We ran HSE06 on TiWN2 (P-6m2) and found that its density of states within about 0.2 eV of the Fermi level is 0.320 states/eV per atom and its mean Fermi velocity is 6.570 10⁵ m/s.

When AgZn2Ga (R3m) is calculated with optB88-vdW, the density of states within about 0.2 eV of the Fermi level is 0.280 states/eV per atom and the mean Fermi velocity is 9.945 10⁵ m/s.

We ran PBEsol+SOC on KBaV2O6 (Fm-3m) (on the lattice of KBaTa2O6) and found that its density of states within about 0.2 eV of the Fermi level is 0.275 states/eV per atom and its largest spin moment on one atom is 0.000 μB.

We ran TM on Lu2TeS (R3m) (remark: doubtful: the average over energy may be far from the value at the Fermi level itself, and can even change the other way) and found that its density of states within about 0.2 eV of the Fermi level is 0.160 states/eV per atom.

When Si4GeSn3 (Cmm2) is calculated with LDA, the density of states within about 0.2 eV of the Fermi level is 0.024 states/eV per atom, the shear modulus (Hill average) is 44.38 GPa, the Young's modulus (Hill average) is 109.7 GPa, the Poisson's ratio (Hill average) is 0.236, the Vickers hardness (empirical estimate) is 6.701 GPa and the longitudinal speed of sound in a polycrystal is 5.280 km/s.

When Hf2ZrN (Cmmm) (+2.4% uniaxial strain along [010]) is calculated with rMS-RPBEl, the density of states within about 0.2 eV of the Fermi level is 0.449 states/eV per atom, the mean Fermi velocity is 3.893 10⁵ m/s, the energy relative to the unstrained cell is 6.113 meV/atom and the uniaxial stress, positive in tension is 4.632 GPa.

We ran vdW-DF3-opt2 on Nb4Al3 (I4/mmm) and found that its density of states within about 0.2 eV of the Fermi level is 0.976 states/eV per atom.

When CaMgAgGa (F-43m) is calculated with PBEsol, the density of states within about 0.2 eV of the Fermi level is 0.471 states/eV per atom, the mean Fermi velocity is 7.406 10⁵ m/s, the shear modulus (Hill average) is 21.78 GPa, the Young's modulus (Hill average) is 57.29 GPa, the elastic constant C11 is 68.25 GPa and the elastic constant C12 is 43.33 GPa.